Simulation summary

Formula  Space group  Case  Functional  Remark  Magnetic moment [μB per atom]
Cu2 In5 Zr4  I4/mmm  -  DFT (r2SCAN)  -  0.0
Hf2ZrO6  I4/m  -  r2SCAN0  -  0.0
Ag1 Co3 Cu2(11-20) surface  P3m1  7.7 Å thick  optB88-vdW  -  0.8
Hf3Zr2MnGaSb2  Amm2  spins alternating (001) planes  DFT (r2SCAN)  -  0.0
dioptase (CuSiO3·H2O)  -  -  DFT (r2SCAN)  in its own antiferromagnetic order  0.0
CuCd2GaS4  I-42m  -  DFT (r2SCAN)  -  0.0
Ca3Fe5Sn3O16  Pm  -  r2SCAN+U  -  0.0
B1 Fe2 Ta1  Cmcm  -  DFT (r2SCAN)  -  0.0
Cu1 Li24 Nb7 O28  P1  -  DFT (r2SCAN)  -  0.0
Cl6 Cs1 Na1 U1  P-31c  -  r2SCAN+U  -  0.2
Ta3 Te2  C2/m  -  r2SCAN+rVV10  -  0.0
Cr1 Se4 Ta2 Te2  Pc  -  r2SCAN+rVV10  -  0.0
Mo1 O4 P1  Imma  -  r2SCAN+U  -  0.0
Ge2 Ru1 Sc2  P4/mbm  -  DFT (r2SCAN)  -  0.0
WCrIr2  I4/mmm  -  DFT (r2SCAN)  -  0.0
Cu1 F6 La1  R-3m  -  DFT (PBEsol)  -  0.2
Al2 B5  C2/m  -  DFT (r2SCAN)  -  0.0
Sm6BeI12  R-3  -  DFT (r2SCAN)  4f moments left out  0.0
4H-niobium diselenide  P-6m2  -  r2SCAN+rVV10  -  0.3
As2 Cd2 Pb1  P-3m1  -  r2SCAN+rVV10  -  0.0
Co1 Mg6 O8  Fm-3m  -  r2SCAN+U  -  0.0
spinel ZFO  Fd-3m  -  DFT (r2SCAN)  in its own antiferromagnetic order  0.0
Ge1 Y2  Cmcm  -  DFT (r2SCAN)  -  0.0
O3 Rh1 Sr1  Imma  -  TASK  -  0.2
Ca1 Cr1 La1 O6 Ti1  Pc  -  r2SCAN+U  -  0.0
Au2 Fe1 In1  Pmmm  -1.5% [100] uniaxial strain  hybrid DFT (HSE06)  doubtful  0.0
K2BaPu3O12  P-1  -  r2SCAN+U  -  0.1
Mg4 Pt1 Rh1  I422  -  DFT (r2SCAN)  -  0.0
Te4 Ti1 Y2  C2/m  -  r2SCAN+rVV10  -  0.0
C16 Zr2Ni  -  -  vdW-DF3-opt2  -  0.0
La1 Sc1 Y14  P4/mmm  -  DFT (r2SCAN)  -  0.0
Bi2 Cd1 Co1 O6  P1  -  r2SCAN+U  -  0.0